Simulation summary

Compound	Space group	Theory	Result	experiment
CaLaZnIn	F-43m, no. 216	r²SCAN	energy above the ground-state hull 30 meV/atom; atomisation energy per atom 2.96 eV/atom; DOS(EF) 0.37 per eV per atom; unrenormalized Sommerfeld coefficient γ0 3.48 mJ/(mol K²); theoretical density 5.34 g/cm3	-
Zr3Te4	P63/m	r2SCAN+rVV10	energy above the ground-state hull 1 meV/atom; atomisation energy per atom 5.07 eV/atom; DOS(EF) 0.29 per eV per atom; unrenormalized Sommerfeld coefficient γ0 4.76 mJ/(mol K²); theoretical density 6.19 g/cm3; formation energy E_f calculated with spin–orbit coupling (SOC) -1.069 eV/atom	-
PuCuIn5	P4/mmm, no. 123	r²SCAN	energy above the ground-state hull 9 meV/atom; atomisation energy per atom 3.00 eV/atom; DOS(EF) 0.66 per eV per atom; unrenormalized Sommerfeld coefficient γ0 10.85 mJ/(mol K²); theoretical density 8.99 g/cm3; formation energy E_f calculated with spin–orbit coupling (SOC) -0.259 eV/atom	-
Ni2Co3O8	P-1, no. 2	r2SCAN+U	energy above the ground-state hull 99 meV/atom; DOS(EF) 0.07 per eV per atom; unrenormalized Sommerfeld coefficient γ0 2.2 mJ/(mol K²); theoretical density 5.74 g/cm3	-
Mg2Sb	P4/nmm, no. 129	r²SCAN	energy above the ground-state hull 143 meV/atom; atomisation energy per atom 2.28 eV/atom; DOS(EF) 0.37 per eV per atom; unrenormalized Sommerfeld coefficient γ0 2.64 mJ/(mol K²); theoretical density 3.94 g/cm3; formation energy E_f calculated with spin–orbit coupling (SOC) -0.287 eV/atom	-
Sr2AuSi	P21/m, no. 11	r²SCAN	energy above the ground-state hull 65 meV/atom; atomisation energy per atom 3.54 eV/atom; DOS(EF) 0.54 per eV per atom; unrenormalized Sommerfeld coefficient γ0 5.08 mJ/(mol K²); theoretical density 5.70 g/cm3; formation energy E_f calculated with spin–orbit coupling (SOC) -0.633 eV/atom	-
ScNiCuZn	F-43m, no. 216	r²SCAN	energy above the ground-state hull 66 meV/atom; atomisation energy per atom 3.83 eV/atom; DOS(EF) 0.54 per eV per atom; unrenormalized Sommerfeld coefficient γ0 5.04 mJ/(mol K²); theoretical density 6.95 g/cm3	-
SrFe2Al3	Cmcm	r²SCAN	energy above the ground-state hull 53 meV/atom; atomisation energy per atom 3.86 eV/atom; DOS(EF) 0.59 per eV per atom; unrenormalized Sommerfeld coefficient γ0 8.34 mJ/(mol K²); theoretical density 4.16 g/cm3	-
LaAgAl	P-62m, no. 189	r²SCAN	energy above the ground-state hull 44 meV/atom; atomisation energy per atom 3.86 eV/atom; DOS(EF) 0.65 per eV per atom; unrenormalized Sommerfeld coefficient γ0 4.62 mJ/(mol K²); theoretical density 6.37 g/cm3	-
La2NiRh4Sb3	P-4m2, no. 115	r²SCAN	energy above the ground-state hull 12 meV/atom; atomisation energy per atom 5.00 eV/atom; DOS(EF) 0.66 per eV per atom; unrenormalized Sommerfeld coefficient γ0 15.5 mJ/(mol K²); theoretical density 8.97 g/cm3; formation energy E_f calculated with spin–orbit coupling (SOC) -0.807 eV/atom	-
manganese aluminum (MnAl)	P4/nmm, no. 129	r²SCAN	energy above the ground-state hull 169 meV/atom; atomisation energy per atom 3.57 eV/atom; DOS(EF) 0.40 per eV per atom; unrenormalized Sommerfeld coefficient γ0 1.88 mJ/(mol K²); theoretical density 4.80 g/cm3	MnAl (τ (L1_0), P4/mmm): density 5.2 g/cm³
CaMn2Al10	Cmcm, no. 63	r²SCAN	energy above the ground-state hull 0.0 meV/atom; atomisation energy per atom 3.65 eV/atom; DOS(EF) 0.39 per eV per atom; unrenormalized Sommerfeld coefficient γ0 12.1 mJ/(mol K²); theoretical density 3.27 g/cm3	-
Nb4GeSiC2	P-6m2, no. 187	r²SCAN	energy above the ground-state hull 34 meV/atom; atomisation energy per atom 6.79 eV/atom; DOS(EF) 0.33 per eV per atom; unrenormalized Sommerfeld coefficient γ0 6.16 mJ/(mol K²); theoretical density 7.28 g/cm3	-
V4Cr2C3S3	C2/c, no. 15	r²SCAN	energy above the ground-state hull 161 meV/atom; atomisation energy per atom 5.46 eV/atom; DOS(EF) 0.15 per eV per atom; unrenormalized Sommerfeld coefficient γ0 4.2 mJ/(mol K²); theoretical density 5.30 g/cm3	-
Li4Ir2ZnGe	P-4m2, no. 115	r²SCAN	energy above the ground-state hull 57 meV/atom; atomisation energy per atom 3.60 eV/atom; DOS(EF) 0.27 per eV per atom; unrenormalized Sommerfeld coefficient γ0 5.20 mJ/(mol K²); theoretical density 8.77 g/cm3; formation energy E_f calculated with spin–orbit coupling (SOC) -0.349 eV/atom	-
Ti5Ga3O	P63/mcm	r²SCAN	energy above the ground-state hull 0.0 meV/atom; atomisation energy per atom 4.93 eV/atom; DOS(EF) 0.52 per eV per atom; unrenormalized Sommerfeld coefficient γ0 10.98 mJ/(mol K²); theoretical density 5.94 g/cm3	-